Simulation summary

According to DFT (r2SCAN), HgB4O6F2 (space group P-1, no. 2) has an effective mass of electrons in the layer plane of 0.95 m₀, a conduction-band density-of-states effective mass of 1.1 m₀, a conduction band effective density of states Nc at 300 K of 2.9e+19 cm^-3, an energy difference between the first and second conduction bands of 0.35 eV, a mh of 5.2 m₀ and an effective mass of holes within the layers of 4.0 m₀.
At the r2SCAN+rVV10 level, Cd3Ga2Cl8 (space group C2/m, no. 12) shows an effective mass of electrons in the layer plane of 0.62 m₀, a conduction-band density-of-states effective mass of 0.70 m₀, a conduction band effective density of states Nc at 300 K of 1.5e+19 cm^-3, an energy difference between the first and second conduction bands of 0.51 eV, a mh of 1.8 m₀ and an effective mass of holes within the layers of 2.1 m₀.
At the r2SCAN+U+rVV10 level, NiBrCl2 (space group P-1) shows an effective mass of electrons in the layer plane of 0.66 m₀, a conduction-band density-of-states effective mass of 2.4 m₀, a conduction band effective density of states Nc at 300 K of 9.6e+19 cm^-3, a ΔE to next CB (same spin) of 0.75 eV, a spin splitting between the conduction band edges of 0.01 eV and a mh of 3.2 m₀.
According to r2SCAN+rVV10, C4H10CuN2O4 (space group C2/m) has an effective mass of electrons in the layer plane of 23 m₀, a conduction-band density-of-states effective mass of 11 m₀, a conduction band effective density of states Nc at 300 K of 9.2e+20 cm^-3, a ΔE to next CB (same spin) of 0.00 eV, a mh of 22 m₀ and an effective mass of holes within the layers of 18 m₀.
At the r2SCAN+rVV10 level, InTaOBr2Cl2 (space group C2, no. 5) shows an effective mass of electrons in the layer plane of 0.56 m₀, a conduction-band density-of-states effective mass of 2.6 m₀, a conduction band effective density of states Nc at 300 K of 1e+20 cm^-3, an energy difference between the first and second conduction bands of 2.20 eV, a mh of 0.95 m₀ and an effective mass of holes within the layers of 0.65 m₀.
According to r2SCAN+rVV10, KS6Br (space group P-1) has an effective mass of electrons in the layer plane of 0.97 m₀, a conduction-band density-of-states effective mass of 2.7 m₀, a conduction band effective density of states Nc at 300 K of 1.1e+20 cm^-3, an energy difference between the first and second conduction bands of 0.03 eV, a mh of 1.9 m₀ and an effective mass of holes within the layers of 1.7 m₀.
According to r2SCAN+rVV10, LiMnP2S6 (space group C2/c) has an effective mass of electrons in the layer plane of 11 m₀, a conduction-band density-of-states effective mass of 8.8 m₀, a conduction band effective density of states Nc at 300 K of 6.5e+20 cm^-3, a ΔE to next CB (same spin) of 0.01 eV, a mh of 6.5 m₀ and an effective mass of holes within the layers of 6.1 m₀.
According to r2SCAN+rVV10, GeAsP (space group P21) has an effective mass of electrons in the layer plane of 0.31 m₀, a conduction-band density-of-states effective mass of 0.72 m₀, a conduction band effective density of states Nc at 300 K of 1.5e+19 cm^-3, an energy difference between the first and second conduction bands of 1.07 eV, a mh of 0.45 m₀ and an effective mass of holes within the layers of 0.64 m₀.